Computed values

- RaP$_{2}$O$_{6}$ (P$\bar{3}$1m): r²SCAN unit cell volume 109.6 Å³, number of formula units Z 1
- ScAlN$_{2}$ (R$\bar{3}$m): BLYP conventional cell volume (hexagonal axes, 12 atoms) 124.3 Å³
- Ba$_{3}$CdN$_{2}$O (P4/mmm): r²SCAN unit cell volume (Z = 1) 162.3 Å³
- ZrHf$_{3}$Si$_{2}$Ge$_{2}$ (Pm): revPBE cell volume 146.2 Å³, number of atoms in the cell 8, volume per atom 18.27 Å³